Calculations on Tl$_{2}$MnVCl$_{6}$ [#225] with r²SCAN+U+rVV10 yield a net magnetization of 0.80 μB per atom.
With r²SCAN, we obtain for KCd$_{2}$ [#194] a net magnetization of 0.00 μB per atom.
Calculations on NaN$_{3}$ [#152] with PBE0 yield a net magnetization of 0.00 μB per atom.
With r²SCAN+rVV10, we obtain for Li$_{3}$CdZn$_{2}$Sb$_{3}$ [#44] a net magnetization of 0.00 μB per atom.
Calculations on HfNiP [#194] with r²SCAN yield a net magnetization of 0.00 μB per atom.
Calculations on Y2Ir2Cd [Immm] with r²SCAN yield a net magnetization of 0.00 μB per atom.
With r²SCAN+rVV10, we obtain for Ca$_{2}$PbI$_{6}$ [#162] a net magnetization of 0.00 μB per atom.
Calculations on HoV2Ru4Ge2 [P4/mmm] with PBE (remark: 4f moments left out) yield a net magnetization of 0.00 μB per atom.